Calculations on FeSi-type manganese monosilicide (double counting: fixed, bands: pbesol, kelvin: 600) with PBEsol+DMFT at 600 K with a fixed double counting, paramagnetic yield a DMFT spectral gap in the paramagnetic state of 0.0 eV, a DFT+DMFT mass enhancement factor of 2.06, a DMFT-calculated electronic heat capacity coefficient per f.u. of 13.3 mJ/(mol K²), a DMFT persistent local moment of 0.83 μB and an instantaneous on-site magnetic moment m$_{inst}$ (DMFT) of 2.05 μB. Experiment gives MnSi (P213) a band gap of 0 eV (a metal, no gap) and a Sommerfeld coefficient of 36 mJ/(mol K²) (from C/T extrapolated to 0 K).